[r2SCAN+rVV10] Y4Te2SeS4 in C2/m, no. 12: elastic constant (C46) = 9.8 GPa
[r2SCAN+rVV10] cubic titanium nitride (100) on a tetragonal calcium peroxide (001) substrate: shortest distance across = 1.71 Å, interface dipole = 0.0416 eV
[r2SCAN+rVV10 with HSE06 band edges] rhombohedral germanium telluride (11-20)/trigonal calcium metaantimonate (10-11) junction: valence offset (film less substrate) = 3.40 eV, conduction offset (film less substrate) = -0.70 eV
[DFT (PBEsol)] CdZnHg2SeTe3 in Cm, no. 8: volume = 31.2 Å³ per atom